First-principles data

r2SCANh gives Os4LaSb12 (Im-3, #204) a cell volume of 813.6 Å³ and a number of atoms in the cell of 34. r2SCAN meta-GGA gives Zn2Au2Sr (I4/mmm, #139) a cell volume (10 atoms) of 213.6 Å³. SOGGA11 gives Lu2NBi (P4/nmm, #129) a cell volume of 179.0 Å³ and a number of formula units Z of 2. TM gives AgCu (P63/mmc) a cell volume of 64.13 Å³, a number of formula units Z of 2 and a volume per atom of 16.03 Å³. SevenNet-0 (machine-learned potential) gives Pb3Se2Te (P-3m1) a cell volume of 191.1 Å³ and a number of atoms in the cell of 6. PET-OMAD-S (machine-learned potential) predicts that Al5NbW2 (I4/mmm, #139) has a cell volume of 246.9 Å³ and a number of atoms in the cell of 16. DFT (PBE) predicts that Ir2BeB2 (I4/mmm) has a cell volume (Z = 2) of 100.7 Å³. PET-OMat-S (machine-learned potential) predicts that Ga4InAs2Sb3 (R3m, #160) has a cell volume (hexagonal axes) of 861.2 Å³ and a number of atoms in the cell of 30.